First-principles data

## Hg2Ag2BaO4 (space group P4/nbm, #125), n-type carriers
r2SCAN + spin-orbit coupling results
thermopower S with 1e+18 carriers/cm³ at 900 K: -499 μV/K
thermopower S with 1e+19 carriers/cm³ at 900 K: -304 μV/K
thermopower S with 1e+20 carriers/cm³ at 900 K: -137 μV/K

## Bi3(TeO6)(BO3) (space group P63), Co on Te's site
r2SCAN with HSE06 band edges results
remark: further charges may be stable
number of unpaired spins in charge state +3: 4
number of unpaired spins in charge state +1: 2
number of unpaired spins in charge state -1: 2
number of unpaired spins in charge state -2: 1
number of unpaired spins in charge state -3: 0.00
number of unpaired spins in charge state -4: 3

## ZnMg2N2 (space group I4/mmm, #139)
r²SCAN results
magnitude of e²qQ/h at the Zn site: 67.4 MHz
highest zero-field quadrupole resonance frequency of the Zn nuclei: 20.2 MHz
EFG Vzz (N): 4.06 ×10²¹ V/m²
asymmetry parameter of the electric field gradient at N: 0.00
magnitude of e²qQ/h at the N site: 2.01 MHz
highest zero-field quadrupole resonance frequency of the N nuclei: 1.50 MHz

## ferroelectric TaLiO3 (space group R3c, #161), -1.5% axial strain in the [0001] direction
DD-PBE0 results
calculated smallest valence-to-conduction band gap at the same k-point: 5.853 eV
experiment: unstrained TaLiO3 (R3c): smallest direct gap = 4.9 eV (298 K)

## MgO (space group Fm-3m, #225), +1.6% axial strain in the [110] direction
r²SCAN results
softest optical mode frequency at q = 0 (negative if unstable): 374.3 1/cm

## Mo0.5W0.5S2 on WSi2N4
r2SCAN+rVV10 with HSE06 band edges results
remark: this method failed a lab check: barrier for holes
hole barrier from the bottom layer into the top layer: 0.372 eV

## DyNaS2 (space group R-3m, #166), n-type carriers
HSE results
thermopower S with 1e+18 carriers/cm³ at 300 K: -528 μV/K
thermopower S with 1e+19 carriers/cm³ at 300 K: -331 μV/K
thermopower S with 1e+20 carriers/cm³ at 300 K: -150 μV/K
thermopower S with 1e+21 carriers/cm³ at 300 K: -41 μV/K

## Zr2PdPtAl2 (space group P-6m2)
r²SCAN results
elastic shear modulus: 48.3 GPa
elastic modulus: 130 GPa
Poisson coefficient: 0.35
D_calc: 8.66 g/cm3
bulk modulus: 136 GPa
universal elastic anisotropy index: 0.87

## Ga2Au5Ge2 (space group C2/m, #12)
r²SCAN results
volume: 19.7 Å³/atom

## Al4Y3LaO12 (space group R32, #155)
r²SCAN results
electron effective mass mn* (density of states): 3.2 m_0
Nc at 300 K: 1.4e+20 cm⁻³
energy of the next conduction band above the lowest one: 0.00 eV
effective mass of holes: 1.7 m_0
mdh*: 3.1 m_0
effective density of states for holes at T = 300 K: 1.4e+20 cm⁻³

## Cu4ZrSi3 (space group P4/mmm, #123)
r²SCAN results
magnetic moment: 0.00 μB/atom

## YCo2Ga5 (space group Immm)
r²SCAN results
elastic stiffness C11: 167 GPa
elastic stiffness C12: 84.5 GPa
elastic stiffness C13: 51.4 GPa
elastic stiffness C22: 171 GPa
elastic stiffness C23: 97.4 GPa
elastic stiffness C33: 160 GPa

## ZnCN2 (space group I-42d, #122), -1.5% axial strain in the [110] direction
GGA-PBEsol results
remark: without LO-TO splitting
ω_max(Γ): 2093 1/cm

## Ag2HfB2O6 (space group C2/m, #12), n-type carriers
r2SCAN + spin-orbit coupling results
thermopower S with 1e+18 carriers/cm³ at 300 K: -386 μV/K
thermopower S with 1e+19 carriers/cm³ at 300 K: -197 μV/K
thermopower S with 1e+20 carriers/cm³ at 300 K: -61 μV/K

## Sn2Tl2CsCl7 (space group Imm2, #44)
r2SCAN+rVV10 shifted to the HSE06 gap results
direct absorption edge (α = 1 μm⁻¹): 2.79 eV
calculated absorption edge offset above Eg: 0.00 eV
direct absorption edge (α = 10 μm⁻¹): 3.04 eV
linear absorption coefficient (direct transitions, 589 nm): 0.00 per μm
ideal solar cell efficiency η (thickness L = 0.5 μm, direct absorption): 7.1 %

## HfTi3 (space group P63/mmc)
r²SCAN results
remark: metallic, and in good metals electrons carry most of the heat
bulk-to-shear modulus ratio: 2.14
longitudinal acoustic velocity: 5.08 km/s
transverse sound velocity: 2.72 km/s
average acoustic velocity: 3.04 km/s
T_Debye: 342 K
κ_min: 0.83 W/m·K

## NiCo2Ti (space group P4/mmm, #123)
MACE-MPA-0 (machine-learned potential) results
softest optical mode frequency at q = 0 (negative if unstable): 173.9 1/cm

## Cu3Ta (space group Pm-3m, #221), lattice fixed to that of VCu3
SevenNet-0 (machine-learned potential) results
softest optical mode frequency at q = 0 (negative if unstable): 150.3 1/cm

## Cd3Zr5 (space group P4/mmm, #123)
r²SCAN results
number of interstitial electrons per formula unit: 0.27

## Rb2Na2ZrS3Se (space group P1)
GGA-PBEsol results
ΘD (elastic): 142.3 K

## potarite (HgPd) (space group P4/mmm, #123)
r²SCAN results
first moment of the normalized palladium partial phonon density of states: 106 1/cm
first moment of the normalized mercury partial phonon density of states: 87 1/cm

## Rh2MgSr2 (space group Immm, #71)
r²SCAN results
DOS(EF): 0.40 per eV per atom

## HfTaMnFe (space group F-43m)
r²SCAN results
remark: metallic, and in good metals electrons carry most of the heat
bulk-to-shear modulus ratio: 1.96
longitudinal acoustic velocity: 5.21 km/s
transverse sound velocity: 2.87 km/s
average acoustic velocity: 3.20 km/s
T_Debye: 389 K
κ_min: 1.0 W/m·K

## Pd5Sn2 (space group Ibam)
r²SCAN results
real part of the dielectric function at 633 nm: -5.3
optical dielectric constant (imaginary part, 633 nm): 17